Calculated properties

## B2 Co1 Ni3 (#42)
DFT-r2SCAN results
cell volume V: 205.2 Å³
number of formula units Z: 4
volume per atom: 8.550 Å³

## F6 In1 Mo1 (#225)
r2SCAN+U results
unit-cell volume: 562.2 Å³
number of atoms in the cell: 32

## Fe4Co3Ni (Im-3m)
DFT-r2SCAN results
volume of the conventional unit cell (Z = 2): 182.4 Å³

## hcp aluminium
DFT-PBE results
volume of the conventional unit cell (2 atoms): 33.37 Å³

## C2 V1 Zr1 (#123)
DFT-PBEsol results
unit cell volume (Z = 1): 43.28 Å³
volume per atom: 10.82 Å³

## Ba4 Cu1 (#221)
SG4 results
volume of the unit cell (Z = 1): 259.1 Å³

## Br3 Cl6 Cs3 Gd2 (#167)
PBE+U results
unit cell volume (hexagonal axes, 84 atoms): 3117 Å³

## In1 Nb6 Sn1 (#200)
MACE-MPA-0 (machine-learned potential) results
conventional cell volume: 152.3 Å³
number of formula units Z: 1

## BaSrCa4P4 (C2/m)
mBEEF results
unit cell volume (20 atoms): 606.4 Å³

## Cd1 Cu8 Mg1 Ta2 (#115)
PET-OMAD-S (machine-learned potential) results
volume of the conventional unit cell: 160.7 Å³
number of atoms in the cell: 12

## TiSiO<sub>4</sub> (titanium orthosilicate) (#113)
MACE-MPA-0 (machine-learned potential) results
unit cell volume (12 atoms): 110.5 Å³

## Ca1 Cu2 F8 Pb1 (#124)
r2SCAN+U results
unit cell volume (Z = 2): 325.4 Å³

## Mo1 N2 W1 (#156)
r2SCAN+rVV10+SOC results
volume of the unit cell: 46.45 Å³
number of atoms in the cell: 4

## NiAs-type molybdenum mononitride (#194)
DFT (LDA) results
cell volume V (Z = 2): 38.48 Å³

## Sn<sub>2</sub>Se<sub>3</sub> (tin sesquiselenide) (#62)
r2SCAN+rVV10 results
volume of the conventional unit cell: 539.2 Å³
number of formula units Z: 4

## Mo3 Re1 S4 Se4 (#156)
PBE+D3(BJ) results
volume of the unit cell (12 atoms): 218.9 Å³

## F6 Ga1 Tl1 (#148)
SevenNet-0 (machine-learned potential) results
cell volume (hexagonal axes, 24 atoms): 353.5 Å³
volume per atom: 14.73 Å³

## YAP (yttrium monoaluminate)
revTPSS results
volume of the unit cell (20 atoms): 205.0 Å³
volume per atom: 10.25 Å³

## Ag1 Al7 (#10)
MACE-MPA-0 (machine-learned potential) results
volume of the conventional unit cell: 132.5 Å³
number of atoms in the cell: 8

## CuTiO<sub>3</sub> (copper(II) titanate) (#2)
r2SCAN+U results
volume of the conventional unit cell (10 atoms): 105.1 Å³

## Co2 Ge1 Si1 (#51)
DFT-r2SCAN results
remark: doubtful
cell volume: 95.92 Å³
number of formula units Z: 2

## LaGeAsO6 (P312)
DFT-PBEsol results
unit-cell volume (Z = 1): 110.4 Å³
volume per atom: 12.27 Å³

## As2 Cs3 K1 Na2 (#12)
DFT-r2SCAN results
unit-cell volume: 692.0 Å³
number of atoms in the cell: 16

## CsKPdCl6 (P312)
r2SCAN+rVV10 results
unit cell volume: 310.1 Å³
number of formula units Z: 1